Calculated properties

monoclinic CrNbS5 [P21/m] by r2SCAN+rVV10 => mean Cr on-site force constant 153 N/m, mean Nb on-site force constant 304 N/m, mean S on-site force constant 157 N/m
monoclinic CuMg5O6 [C2/m] by r²SCAN => mean Cu on-site force constant 176 N/m, mean Mg on-site force constant 188 N/m, mean O on-site force constant 190 N/m
monoclinic Cu2GeHgS3Te [Cm] by r²SCAN => mean Cu on-site force constant 57 N/m, mean Hg on-site force constant 63 N/m, mean Ge on-site force constant 198 N/m, mean Te on-site force constant 139 N/m, mean S on-site force constant 129 N/m
orthorhombic CuKO2 [Cmcm] by r²SCAN => mean K on-site force constant 46 N/m, mean Cu on-site force constant 457 N/m, mean O on-site force constant 217 N/m
orthorhombic AlNOZn [Pmc21] by r²SCAN => mean Zn on-site force constant 163 N/m, mean Al on-site force constant 377 N/m, mean O on-site force constant 234 N/m, mean N on-site force constant 330 N/m
triclinic ordered CuIn0.5Al0.5Se1.5S0.5 [P1] by r²SCAN => mean Cu on-site force constant 58 N/m, mean In on-site force constant 143 N/m, mean Al on-site force constant 169 N/m, mean Se on-site force constant 140 N/m, mean S on-site force constant 152 N/m
trigonal Cl2SiY2 [P-3m1] by r2SCAN+rVV10 => mean Y on-site force constant 117 N/m, mean Si on-site force constant 135 N/m, mean Cl on-site force constant 56 N/m
CuSn(NH3)2(OH)6 [P-1] by r2SCAN+rVV10 => mean N on-site force constant 830 N/m, mean H on-site force constant 259 N/m, mean Cu on-site force constant 231 N/m, mean Sn on-site force constant 456 N/m, mean O on-site force constant 368 N/m